{"formula": "Mn(CO3)2", "sg": "P21/c", "case": "at 600 K", "xc": "r2SCAN+U", "median heat-carrier speed in the most thermally conductive direction [km/s]": 3.2, "median lifetime of phonons carrying heat along the best-conducting direction [ps]": 2.4}
{"formula": "AlCu2Ir", "sg": "#216", "xc": "BEEF-vdW", "cell volume per atom [Å³/atom]": 13}
{"formula": "Co4GeSi", "sg": "Pmn21", "case": "double counting: fixed, bands: pbesol, kelvin: 600", "xc": "PBEsol+DMFT at 600 K with a fixed double counting", "percentage of magnetic-ion-derived states at the poorer edge of the DMFT gap E_g, reported as 0 if E_g is zero or set by a wide band [%]": 0.00}
{"formula": "NiFe4Nb", "sg": "#216", "xc": "r2SCAN with spin–orbit coupling", "local orbital moment on Nb for spin quantisation along the a axis [μ_B]": -0.030, "local orbital moment on Fe for spin quantisation along the a axis [μ_B]": 0.046, "local orbital moment on Ni for spin quantisation along the a axis [μ_B]": 0.085}
{"formula": "Ti4Hf2Ge3C3", "sg": "#15", "xc": "r²SCAN", "average Bader charge of Hf [e]": 1.74, "average Bader charge of Ti [e]": 1.53, "average Bader charge of Ge [e]": -1.08, "average Bader charge of C [e]": -2.11}
{"formula": "WTiSc", "sg": "#74", "xc": "PBEsol", "cell volume per atom [Å³/atom]": 18}
{"formula": "CuCaSF", "sg": "#129", "case": "manganese-for-copper substitution", "xc": "HSE06", "(+/0) charge transition level above the VBM [eV]": 2.35, "(+/0) charge transition level below the CBM [eV]": 0.54}
{"formula": "TaHfVO6", "sg": "#102", "case": "(1 0 0) face, 7.1 Å film", "xc": "HSE06", "largest atomic spin magnetic moment [μ_B]": 1.627}
{"formula": "TlAsP2Se6", "sg": "#4", "case": "on the lattice of TlAsP2S6", "xc": "HSE06", "theoretical smallest direct gap [eV]": 1.441}
{"formula": "Pb4GeSn3", "sg": "#38", "case": "-0.8% biaxial strain in the (010) plane", "xc": "r2SCAN+SOC", "theoretical energy band gap [eV]": 0.0}
{"formula": "Ba3Se4I2", "sg": "#15", "xc": "r2SCAN+rVV10", "root-mean-square displacement of Ba along one axis at 298 K [Å]": 0.130, "root-mean-square displacement of Se along one axis at 298 K [Å]": 0.129, "root-mean-square displacement of I along one axis at 298 K [Å]": 0.153}
{"formula": "BeHg3Te4", "sg": "#215", "case": "at 300 K", "xc": "r2SCAN+rVV10", "100 × F_cubic/F_harmonic at classical thermal displacements": 24, "four-phonon scattering as a percentage of all scattering of heat-carrying phonons": 34, "wave-like tunneling share of κ_L in percent": 16}
{"formula": "SnAgTb", "sg": "#186", "xc": "r²SCAN", "electron-phonon coupling parameter λ_ep": 0.08, "partial λ of the lowest three phonon branches relative to λ_tot [%]": 19, "superconducting T_c without 4f moments [K]": 0.00, "superconducting critical temperature T_c in anisotropic theory with 4f magnetism ignored [K]": 0.00, "phonon-enhanced Sommerfeld coefficient [mJ/(K² mol of formula units)]": 0.93, "sum of the spin-up and spin-down DOS at the Fermi energy [per eV per atom]": 0.12}
{"formula": "C14H19N3O3", "sg": "#2", "xc": "r2SCAN+rVV10", "first-neighbor distance r(H–O) [Å]": 1.00, "first-neighbor distance r(H–N) [Å]": 1.01, "first-neighbor distance r(C–H) [Å]": 1.08, "first-neighbor distance r(C–O) [Å]": 1.22, "first-neighbor distance r(C–N) [Å]": 1.33, "distance between nearest carbon atoms [Å]": 1.39}
{"formula": "Eu2ClF3", "sg": "#115", "xc": "r²SCAN", "theoretical smallest direct band-gap energy E_g,dir [eV]": 0.61}
{"formula": "InPd2Tm2", "sg": "#127", "xc": "r²SCAN", "unscreened Drude plasma energy [eV]": 3.80, "lowest unscreened intraband plasma energy over electric-field directions [eV]": 3.36, "lowest plasmon excitation energy [eV]": 13.42, "−ε′/ε″ (633 nm)": 0.30, "solar absorptance at zero transmittance [%]": 39, "light transmittance τ_v of a 10 nm layer [%]": 32}
{"formula": "Au2Pd", "sg": "#139", "xc": "r²SCAN", "density of states at the Fermi energy including spin-orbit interaction [per eV per atom]": 0.37}
{"formula": "CaLi2Rb2Br6", "sg": "#12", "xc": "r2SCAN+rVV10 shifted to the HSE06 gap", "n(589 nm) at 13° from c": 1.68, "refractive index n along [010] at λ = 589 nm": 1.68, "n (λ = 589 nm, E at 41° to a)": 1.69}
{"formula": "Sc4NiRu2In", "sg": "R-3m", "xc": "r²SCAN", "optical reflectivity R at 450 nm [%]": 41, "optical reflectivity R at 550 nm [%]": 41, "optical reflectivity R at 633 nm [%]": 40, "optical reflectivity R at 650 nm [%]": 41}
{"formula": "ScYSe3", "sg": "#12", "case": "fluorine-for-selenium substitution, site 4i at 0.25 0 0.74, in the growth that favours it most", "xc": "r2SCAN+rVV10 with HSE06 band edges", "energy of formation for net charge +1 with the electron chemical potential at the VBM [eV]": -0.29, "energy of formation for net charge 0 with the electron chemical potential at the VBM [eV]": 1.14}
{"formula": "SnPb2MgTeS3", "sg": "#6", "xc": "LDA (VWN)", "remark": "doubtful: it includes the strain energy of another functional's geometry", "energy of mixing ΔE_mix (reference states: MgPb2SnTe4 and MgPb2SnS4, both in space group P2/m) [meV atom⁻¹]": 33.69}
{"formula": "Al5PdCoSr", "sg": "#44", "xc": "r²SCAN", "plasma frequency [eV]": 4.37, "Fermi velocity v_F (rms) [×10⁵ m/s]": 5.37, "resistivity–mean free path product (ρλ) [×10⁻¹⁶ Ω m²]": 14.4, "lowest Drude plasma frequency [eV]": 3.55, "Drude plasma energy (maximum over directions) [eV]": 5.11, "ρλ product along the best axis [×10⁻¹⁶ Ω m²]": 10.8}
{"formula": "CaMg2Au8", "sg": "C2/m", "xc": "r²SCAN", "44 component of the elastic stiffness tensor in Voigt notation [GPa]": 42.1, "55 component of the elastic stiffness tensor in Voigt notation [GPa]": 23.0, "66 component of the elastic stiffness tensor in Voigt notation [GPa]": 40.0, "15 component of the elastic stiffness tensor in Voigt notation [GPa]": -9.5, "25 component of the elastic stiffness tensor in Voigt notation [GPa]": -1.2, "35 component of the elastic stiffness tensor in Voigt notation [GPa]": 1.2}
{"formula": "Hf2ScP2", "sg": "#127", "xc": "r²SCAN", "E_f [eV atom⁻¹]": -1.2}
{"formula": "In3AsSe3", "sg": "#31", "xc": "HSE06 with spin–orbit coupling", "intrinsic σ/τ at 600 K [×10¹⁸ per Ω m s]": 0.00028, "intrinsic σ/τ at 900 K [×10¹⁸ per Ω m s]": 0.013}
{"formula": "Zr3Ca2O8", "sg": "#12", "case": "(1 0 0) face", "xc": "r²SCAN", "VBM depth below vacuum [eV]": 4.6}
{"formula": "Ru3Pd electrode on a-Al2O3", "xc": "r²SCAN", "remark": "a learned potential made the glass; this method failed a lab check: effective work function on HfO₂", "gate electrode EWF [eV]": 4.682}
{"formula": "Ti5Y", "sg": "#189", "xc": "r²SCAN", "D_calc [g/cm³]": 4.61}
{"formula": "VAl2Ac3O9", "sg": "#164", "xc": "r2SCAN+U", "hole eff. mass (ab plane) [mₑ]": 6.5, "effective hole mass along the crystallographic c axis [mₑ]": 10}
{"formula": "Mg4S2SeTe", "sg": "#156", "xc": "PET-MAD-S 1.6 (machine-learned potential)", "arithmetic mean of the Voigt and Reuss shear moduli [GPa]": 18.11, "E_Hill [GPa]": 48.26, "C11 [GPa]": 74.34, "C12 [GPa]": 37.34, "C13 [GPa]": 33.72, "C33 [GPa]": 74.48}
{"formula": "Mg2C3", "sg": "#12", "case": "at 600 K", "xc": "r²SCAN", "50% quantile of the κ_L-weighted phonon frequency distribution for a 100 nm grain size [cm⁻¹]": 170, "90% quantile of the κ_L-weighted phonon frequency distribution for a 100 nm grain size [cm⁻¹]": 339}
{"formula": "AlPd4Mg3", "sg": "#139", "xc": "PET-MAD-S 1.6 (machine-learned potential)", "cell volume per atom [Å³/atom]": 15}